Computed values

Cu2AgIn3 [P21/c] was studied in r2SCAN, where its theoretical density equals 8.53 g/cc, its energy relative to competing phases equals 21 meV atom⁻¹, its atomization energy per atom equals 3.02 eV atom⁻¹ and its DOS at E_F equals 0.26 per eV per atom.

Within HSE06, cubic CaSiO3 perovskite [Pm-3m] (-2.25% biaxial strain in the (001) plane) is found to have a theoretical density of 4.345 g/cc, a mean distance to the closest neighbouring atom of 1.905 Å, a shortest Ca nearest-neighbour distance of 2.467 Å, a maximum distance from Ca to its first-shell neighbors of 2.523 Å and an out-of-plane strain normal to (001) of 2.122 %. In the lab, unstrained CaSiO3 (perovskite, Pm-3m) shows a density of 4.25 g/cm³.

olivine-type Mg2GeS4 was studied in r2SCAN+rVV10, where its theoretical density equals 2.92 g/cc, its energy relative to competing phases equals -39 meV atom⁻¹ and its atomization energy per atom equals 4.03 eV atom⁻¹.

Cs2NaVO4 [P21/m] was studied in r2SCAN, where its theoretical density equals 4.32 g/cc, its energy relative to competing phases equals -32 meV atom⁻¹ and its atomization energy per atom equals 4.69 eV atom⁻¹.